Compound; Symmetry; Theory; Electronic DOS at the Fermi energy [per eV per atom]
trigonal Ag10 Mg6 Zn1; P-31m; r2SCAN; 0.31
trigonal Br1 Cl7 Pu3; P3m1; r2SCAN+rVV10; 0.92
trigonal Ba1 Mg1 Si2 Zn2; P-3m1; r2SCAN; 0.17
tetragonal Ba2 Ga3 In1 Pt4; P-4m2; r2SCAN; 0.48
tetragonal Mg4 Pt15 V1; P4/mmm; r2SCAN; 0.84
ZrMnSn; P63/mmc; r2SCAN; 0.70
Mg2Rh3Ga2; C2/m; r2SCAN; 0.41
tetragonal Pd4 Sc5 Sn1; P4/mmm; r2SCAN; 0.64
orthorhombic Ag2 Ba1 Sr1; Amm2; r2SCAN; 0.68
monoclinic In5 Mg3; Cm; r2SCAN; 0.38
orthorhombic La3 Rh3 Zn1; Cmcm; r2SCAN; 0.64
LiY2Ti2O5S2; Immm; r2SCAN; 0.15
tetragonal Ba3 Rh4 Si16; I4/mmm; r2SCAN; 0.43
hexagonal Sn3 Ti5; P63/mcm; r2SCAN; 0.67
La3Ni4Si4; Immm; r2SCAN; 0.79
Pd2Pt2P; Ccc2; r2SCAN; 0.55
cubic Cu3 O12 Pd4 Sr1; Im-3; r2SCAN+U; 0.13
hexagonal gadolinium polonide (GdPo); P-6m2; r2SCAN+rVV10; 0.13
MgZr4In; Cmmm; r2SCAN; 0.82
WRu2; C2/m; r2SCAN; 0.69
Ru2NbSn; I4/mmm; r2SCAN; 0.49
La3Mn4Si4; I-43m; r2SCAN; 0.47
hexagonal Ni1 Sb1 Zr1; P-6m2; r2SCAN; 0.75
monoclinic La3 Mg2 Sb6; C2/m; r2SCAN+rVV10; 0.13